Within r2SCAN, La6 Ni2 Rh1 in P2<sub>1</sub>/c, monoclinic is found to have a states at the Fermi level per eV per atom of its element (La 5d) of 0.95, a states at the Fermi level per eV per atom of its element (La 4f) of 0.090, a states at the Fermi level per eV per atom of its element (Ni 3d) of 0.22 and a states at the Fermi level per eV per atom of its element (Rh 4d) of 0.18.
Within r2SCAN, ZrNb2Ir in F-43m is found to have a states at the Fermi level per eV per atom of its element (Zr 4d) of 0.34, a states at the Fermi level per eV per atom of its element (Nb 4d) of 0.78 and a states at the Fermi level per eV per atom of its element (Ir 5d) of 0.49.
Ag4AuSn in Amm2 was studied in r2SCAN, where its states at the Fermi level per eV per atom of its element (Ag 4d) equals 0.044, its states at the Fermi level per eV per atom of its element (Au 5d) equals 0.058, its states at the Fermi level per eV per atom of its element (Sn 5s) equals 0.087 and its states at the Fermi level per eV per atom of its element (Sn 5p) equals 0.42.
Within r2SCAN, Fe2 Sn1 Ti1 in P4/mmm, tetragonal is found to have a states at the Fermi level per eV per atom of its element (Fe 3d) of 0.49, a states at the Fermi level per eV per atom of its element (Ti 3d) of 0.75, a states at the Fermi level per eV per atom of its element (Sn 5s) of 0.019 and a states at the Fermi level per eV per atom of its element (Sn 5p) of 0.22.